[DFT (r2SCAN)] TlBi2NbO6 in R3: Bader volume averaged over Tl sites = 29.9 Å³, Bader volume averaged over Bi sites = 20.5 Å³, Bader volume averaged over Nb sites = 9.0 Å³, Bader volume averaged over O sites = 15.5 Å³
[PET-OMAD-S (machine-learned potential)] RhAlCu2 in Pmm2: compression modulus = 159 GPa
[DD-RSH-CAM] Ga27As26N in P1, H interstitial (H(i)): (0/+) donor level above the valence band = 1.05 eV, donor ionization energy (0/+) = 0.13 eV
[HSE06+SOC] Ag2ZnSiTe4 in I-4: undoped electrical conductivity over relaxation time along the a axis at 900 K = 0.00083 ×10¹⁸ per Ω m s, c-axis electrical conductivity per relaxation time σ/τ of the undoped material at 900 K = 0.00069 ×10¹⁸ per Ω m s
[DFT (PBEsol)] AuInO2 in R-3m: ΔHf = -1.04 eV per atom
[r²SCAN+rVV10] CsEr5S8 in C2/m (remark: 4f levels left out): formation energy relative to the convex hull = 14 meV atom⁻¹, ρ_calc = 5.59 g cm⁻³
[r²SCAN+rVV10] Sc4Te5Se in C2/m, at 300 K: lattice thermal conductivity along the a axis = 2.3 W/m-K, κL,b = 4.1 W/m-K, LTC along the c-axis = 1.8 W/m-K
[HSE06+SOC] barium ditelluride in Pnma: Seebeck coefficient S (undoped, DOS scattering, 600 K) = -346 μV/K, Seebeck coefficient S (undoped, DOS scattering, 900 K) = -273 μV/K
[N12] Ga3NBi2 in P4/mmm: ΔHf = 0.45 eV per atom
[r²SCAN+SOC] ilmenite-type MgSnO3 in R-3, holes: thermoelectric power (TEP) at 600 K with doping of 1e+18 per cubic centimetre = 849 μV/K, thermoelectric power (TEP) at 600 K with doping of 1e+19 per cubic centimetre = 650 μV/K, thermoelectric power (TEP) at 600 K with doping of 1e+20 per cubic centimetre = 452 μV/K, thermoelectric power (TEP) at 600 K with doping of 1e+21 per cubic centimetre = 258 μV/K
[DFT (LDA)] Sr2NiCu in R3m (remark: doubtful): Fermi velocity averaged over the Fermi surface = 3.785 10⁵ m/s
[PBEsol+DMFT] B20 RuGe, Ti replacing Ru (Ti(Ru)), 1 in 16: max. long-lived d moment (PM state) = 0.174 μB, largest instantaneous d-shell magnetic moment = 1.458 μB